DFT results

## C₆H₁₅BrN₃NaO₃ (P31c, trigonal)
r2SCAN+rVV10 results
phonon contribution to the Helmholtz free energy (T = 50 K): 224 meV per atom
phonon contribution to the Helmholtz free energy (T = 100 K): 223 meV per atom
phonon contribution to the Helmholtz free energy (T = 200 K): 218 meV per atom
phonon contribution to the Helmholtz free energy (T = 298 K): 210 meV per atom
phonon contribution to the Helmholtz free energy (T = 600 K): 165 meV per atom
phonon contribution to the Helmholtz free energy (T = 1000 K): 70 meV per atom